First-principles data

NbCrBa2O6 (P63/mmc); r²SCAN; mean spins with what they induce (Cr): 2.89 μB
fluorite-type nickel disilicide, (111) in-plane biaxial strain of +1.2%; PBEsol+DMFT; largest lasting moment of a d shell in the paramagnet: 0.000 μB; largest instantaneous moment of a d shell: 0.976 μB; mass enhancement of the quasiparticles: 1.065
Au2CaSi (Cmcm); r²SCAN; field gradient Vzz (Ca): -1.04 ×10²¹ V/m²; field gradient's asymmetry (Ca): 0.47; quadrupole coupling size (Ca): 1.03 MHz; highest NQR line (Ca): 0.215 MHz; field gradient Vzz (Si): -0.68 ×10²¹ V/m²; field gradient's asymmetry (Si): 0.49
PuNi2Sr3O9 (P-3m1); r²SCAN+U; sizes of spin moments (with spin-orbit coupling, Ni): 1.42 μB; sizes of spin moments (with spin-orbit coupling, Pu): 1.50 μB; net spin moment (with spin-orbit coupling): 3.93 μB per formula unit